{"compound": "La₂GeSi", "space_group": "Amm2, no. 38", "method": "r²SCAN", "⟨q_Bader⟩(La) [e]": 1.22, "⟨q_Bader⟩(Ge) [e]": -1.27, "⟨q_Bader⟩(Si) [e]": -1.18}